Simulation summary

Task: estimate the PET-OMat-S (machine-learned potential) result for Ga4In2N4SbAs (space group C2, #5) (remark: doubtful: the cell and its end members may not have kept one structure).
Answer: mixing energy relative to InGa2N2As and InGa2N2Sb in the Imm2 structure 6.737 meV/atom